| formula | symmetry | functional | EFG Vzz (Y) [×10²¹ V/m²] | Y-site field-gradient asymmetry parameter | EFG Vzz (Mo) [×10²¹ V/m²] | Mo-site field-gradient asymmetry parameter | unsigned quadrupole coupling constant (QCC) of Mo [MHz] | highest zero-field quadrupole resonance frequency of the Mo nuclei [MHz] |
|---|---|---|---|---|---|---|---|---|
| Y2Mo2Ge2C | C2/m | DFT-r2SCAN | 2.43 | 0.13 | -10.9 | 0.32 | 5.78 | 1.70 |